{"formula": "SnGeSe2S2", "sg": "P1", "xc": "r2SCAN+D3(BJ)", "volume of the unit cell [Å³]": 333.5, "number of formula units Z": 2}
{"formula": "fcc elemental iron", "sg": "Fm-3m", "xc": "CHGNet 0.3.0 (machine-learned potential)", "remark": "not the ground state", "volume of the unit cell [Å³]": 42.71, "number of atoms in the cell": 4, "volume per atom [Å³]": 10.68}
{"formula": "Ta2RuAl", "sg": "I4/mmm", "xc": "PET-OMAD-S (machine-learned potential)", "remark": "doubtful: it relaxed to a cell whose proportions differ from the given one's by over 8%", "volume of the unit cell [Å³]": 126.6, "number of formula units Z": 2, "volume per atom [Å³]": 15.82}
{"formula": "Ag5Ba2LaS6", "sg": "C2/m", "xc": "PBE", "volume of the unit cell [Å³]": 680.1, "number of atoms in the cell": 28}
{"formula": "Co5RhPt2", "sg": "P3m1", "xc": "PBEsol", "volume of the unit cell [Å³]": 98.32, "number of formula units Z": 1}
{"formula": "Mg2Hf2Mn", "sg": "I4/mmm", "xc": "PET-OMat-S (machine-learned potential)", "volume of the unit cell [Å³]": 198.3, "number of atoms in the cell": 10}
{"formula": "chalcopyrite magnesium germanium diphosphide", "xc": "r²SCAN", "volume of the unit cell [Å³]": 351.8, "number of formula units Z": 4, "volume per atom [Å³]": 21.99}
{"formula": "Cd2SSe", "sg": "I-42d", "xc": "r2SCAN+rVV10", "volume of the unit cell [Å³]": 426.4, "number of formula units Z": 4}